First-principles data

Calculations on the (100) surface plane of YAgSe$_2$ (space group P-42$_1$m) (13.2 Å film) with TASK yield a surface electron affinity χ of 3.76 eV.
Calculations on the (110) surface of CuZn2GaS4 (space group I-42m) (ending in CuGaS2 over Zn2S2, from the bulk band edges) with HSE06 yield a surface electron affinity χ of 3.56 eV.
With HSE06, we obtain for the (102) surface plane of Ag$_2$GaAlS$_4$ (space group I-4) (outermost layer S, subsurface Ag$_2$GaAlS$_2$, from the bulk band edges) a surface electron affinity χ of 4.02 eV.
Calculations on the (101) surface plane of beta-LiVO(PO$_4$) (outermost layer O, subsurface half a plane of Li and VO$_2$, from the bulk band edges) with HSE06 yield a surface electron affinity χ of 3.69 eV.
Calculations on the (010) surface plane of LaAsS$_3$ (space group Pna2$_1$) (outermost layer S, subsurface 2 S, from the bulk band edges) with r2SCAN yield a surface electron affinity χ of 4.41 eV.
With HSE06, we obtain for the (103) surface of Bi2O2Se (space group I4/mmm) (ending in O over Bi, from the bulk band edges) a surface electron affinity χ of 4.08 eV.
Calculations on the (11-1) surface plane of Be$_2$Si$_2$As$_3$P (space group C2) (outermost layer SiAs, subsurface BeAs, from the bulk band edges) with r2SCAN yield a surface electron affinity χ of 4.21 eV.
With r2SCAN, we obtain for the (10-11) surface plane of VFe$_4$AlSi$_2$ (space group R-3m) (outermost layer Fe, subsurface Si, Fe and V, from the bulk band edges) a surface electron affinity χ of 3.59 eV.
Calculations on the (100) surface of Ag2SiSe3 (space group Cmc21) (12.0 Å film) with rMGGAC yield a surface electron affinity χ of 3.62 eV.
Calculations on the (100) surface plane of PdCrSbO$_6$ (space group P4$_2$nm) (outermost layer 3 O, subsurface PdCrSb, from the bulk band edges) with HSE06 yield a surface electron affinity χ of 6.16 eV.
Calculations on the (001) surface plane of ThCr2Si2-type BaZn$_2$P$_2$ (outermost layer half a plane of Ba, subsurface P, from the bulk band edges) with HSE06 (remark: The ionisation energy lies outside the usual range, so it may be wrong) yield a surface electron affinity χ of 0.81 eV.
With r2SCAN, we obtain for the (001) surface plane of AgCuHgSiS$_4$ (space group I-4) (outermost layer Ag (out of AgCu), subsurface 2 S, from the bulk band edges) a surface electron affinity χ of 4.29 eV.
With HSE06, we obtain for the (12-32) surface plane of AlCr$_3$VS$_8$ (space group R3m) (outermost layer CrS$_2$ (out of CrVS$_4$), subsurface CrS$_2$ (out of Cr$_2$S$_3$) and Al, from the bulk band edges) a surface electron affinity χ of 5.00 eV.
When SrBi2Ta2O9 (Cmc21) is measured, the surface electron affinity is 3.4 eV (film, XPS). Calculations on the (110) surface of Aurivillius-phase SrBi2Ta2O9 (space group Cmc21) (ending in BiO over O, from the bulk band edges) with HSE06 yield a surface electron affinity χ of 3.62 eV.
Calculations on the (100) surface plane of InAl$_4$S$_7$ (space group Pmn2$_1$) (outermost layer AlS$_2$, subsurface AlS, from the bulk band edges) with r2SCAN yield a surface electron affinity χ of 5.25 eV.
With LDA, we obtain for the (110) surface plane of Na$_2$LiRhH$_6$ (space group Fm-3m) (7.6 Å film) a surface electron affinity χ of 3.00 eV.
With HISS+SOC, we obtain for a free-standing 2D crystal of ScSbSe$_2$Te (space group Cm) (1 layer) (remark: doubtful) a surface electron affinity χ of 3.52 eV.
As measured, Mg3Sb2 (P-3m1) has a surface electron affinity of 3 eV. Calculations on the (01-11) surface plane of anti-La2O3-type Mg$_3$Sb$_2$ (outermost layer Sb, subsurface Mg, from the bulk band edges) with HSE06 yield a surface electron affinity χ of 4.56 eV.
With rVV10, we obtain for a sheet of CrSeBr (space group P3m1) (3 layers) (remark: doubtful) a surface electron affinity χ of 4.22 eV.
With r2SCAN, we obtain for the (01-12) surface plane of GaZr$_2$(PO$_4$)$_3$ (space group R-3c) (outermost layer half a plane of GaO$_2$, subsurface PO$_2$, from the bulk band edges) a surface electron affinity χ of 2.77 eV.
With HSE06, we obtain for the (111) surface plane of La$_3$Gd$_5$O$_{12}$ (space group I2$_1$2$_1$2$_1$) (outermost layer 2 O, subsurface O, from the bulk band edges) a surface electron affinity χ of 1.10 eV.
With PBEsol, we obtain for the (001) surface of CsAgTeS3 (space group P21/c) (8.2 Å film) a surface electron affinity χ of 2.92 eV.
With r2SCAN, we obtain for the (010) surface plane of O-form P$_2$O$_5$ (outermost layer O, subsurface P, from the bulk band edges) a surface electron affinity χ of 5.42 eV.
With r2SCAN, we obtain for the (101) surface plane of Cu$_2$InAlSe$_4$ (space group I-4) (outermost layer Se, subsurface In, Se and Al, from the bulk band edges) a surface electron affinity χ of 4.56 eV.